Computed values

Crystal; Symmetry; System; Theory; Formation energy [eV/atom]
Cd₅Zn₂Se₇; R3m; -; r²SCAN; -0.8
Ag₂AlGaO₄; P-3m1; 1 + 1 superlattice; OFR2; -1.7